Na2Cu3Ge4O12 (P-1), 600 K; r2SCAN meta-GGA; lattice thermal conductivity within one 100 nm grain (a) 2.0 W/(m K); lattice thermal conductivity within one 100 nm grain (b) 1.3 W/(m K); lattice thermal conductivity within one 100 nm grain (c) 1.7 W/(m K)